DFT results

At the r2SCAN level, LaIr2B2C (I4/mmm, tetragonal) shows a max. phonon frequency of 1183 cm-1, a ⟨ωph⟩ of 338 cm-1, a θD (from mean phonon frequency) of 648 K, a largest frequency gap in the phonon band structure of 367 cm-1, a zero-point energy of 62.8 meV/atom and a specific heat at constant volume at 298 K of 0.211 J g⁻¹ K⁻¹. At the r2SCAN+rVV10 level, GeSiTe3 (P-31m, trigonal) shows a max. phonon frequency of 472 cm-1, a ⟨ωph⟩ of 143 cm-1, a θD (from mean phonon frequency) of 275 K, a largest frequency gap in the phonon band structure of 115 cm-1, a zero-point energy of 26.7 meV/atom and a specific heat at constant volume at 298 K of 0.243 J g⁻¹ K⁻¹. According to r2SCAN, KGaPH (P3m1, trigonal) has a max. phonon frequency of 1700 cm-1, a highest long-wavelength LO phonon frequency ωLO of 1699 cm-1, a ⟨ωph⟩ of 399 cm-1, a θD (from mean phonon frequency) of 765 K, a largest frequency gap in the phonon band structure of 777 cm-1 and a zero-point energy of 74.1 meV/atom. According to r2SCAN+rVV10, ZrTiS4 (P2/m, monoclinic) has a max. phonon frequency of 375 cm-1, a highest long-wavelength LO phonon frequency ωLO of 371 cm-1, a ⟨ωph⟩ of 224 cm-1, a θD (from mean phonon frequency) of 429 K, a largest frequency gap in the phonon band structure of 0 cm-1 and a zero-point energy of 41.6 meV/atom.